Calculated properties

* spinel cadmium gallate: PET-MAD-S 1.6 (machine-learned potential) cell volume V 638.9 Å³, number of formula units Z 8
* Ta3W2V [P4/mmm]: DFT-HSE06 cell volume V (Z = 1) 98.83 Å³
* Al5 As1 N2 Sb2 [Cm]: DFT-HSE06 cell volume V (20 atoms) 369.9 Å³, volume per atom 18.50 Å³
* cubic silver(I) oxide: DFT-PBEsol cell volume V (6 atoms) 104.1 Å³, volume per atom 17.35 Å³
* Mn3GaN (manganese gallium nitride) [P4/mmm]: SevenNet-0 (machine-learned potential) (remark: not the ground state) cell volume V (Z = 1) 53.98 Å³
* P1 Sb1 Ti2 [P63/mmc]: DFT-PBEsol cell volume V 139.7 Å³, number of formula units Z 2, volume per atom 17.46 Å³
* Mn1 P1 Zr1 [P-62m]: DFT-PBE cell volume V 130.1 Å³, number of formula units Z 3, volume per atom 14.46 Å³
* B1 Se3 Y4 [Cmmm]: DFT-r2SCAN cell volume V (Z = 2) 369.6 Å³
* MgFe2O4 (magnesium ferrite) [Imma]: revPBE cell volume V 303.5 Å³, number of formula units Z 4
* IrPtGe2 [Pmn21]: PET-MAD-S 1.6 (machine-learned potential) cell volume V (Z = 2) 128.4 Å³
* Ag2 Ge1 Mg1 Se4 [I-42m]: DFT-PBEsol cell volume V (Z = 2) 404.8 Å³
* GeO2 (germania) [Pnma]: DFT-PBEsol cell volume V 146.8 Å³, number of formula units Z 4, volume per atom 12.23 Å³